Simulation summary

We ran r2SCAN+rVV10 on Pt2Te3(0001) deposited on GeS(001) (remark: this method failed a lab check: work of separation) and found that its separation work is 0.29 J/m². When TiSb2(101) deposited on TbN(100) is calculated with r2SCAN+rVV10 (remark: this method failed a lab check: work of separation), the separation work is 1.29 J/m². When the Cd(0001)/TaN(10−10) (tungsten carbide structure) interface is calculated with r2SCAN+rVV10, the ideal work of separation (W_sep) is 0.950 J/m², the min(W_sep, 2γ_metal) is 0.919 J/m², the equilibrium wetting angle θ_eq is 0 degrees and the metal–substrate distance is 2.63 Å. When ScAlN2(010) [wurtzite (10-10)] deposited on CdAs2O6(10-12) is calculated with r2SCAN+rVV10, the separation work is 2.20 J/m², the minimum atom–atom distance between film and substrate is 1.79 Å and the interfacial dipole energy is -2.30 eV.